DFT results

Task: estimate the r2SCAN + SOC result for MnCo2PtN (P4/mmm).
Answer: magnetocrystalline anisotropy K -6.88 MJ/m³, magneto-crystalline anisotropy energy E_MCA -0.81 meV per magnetic atom and spin magnetization μ₀M 1.51 T

Q: What does r2SCAN + SOC give for LaMnCuC (P4/nmm, no. 129)?
A: The magnetocrystalline anisotropy K is 0.79 MJ/m³ and the magneto-crystalline anisotropy energy E_MCA is 0.31 meV per magnetic atom.

Q: What does r2SCAN + SOC give for VMn₄Ga (C2/m, no. 12)?
A: The magnetocrystalline anisotropy K is 0.44 MJ/m³ and the magneto-crystalline anisotropy energy E_MCA is 0.047 meV per magnetic atom.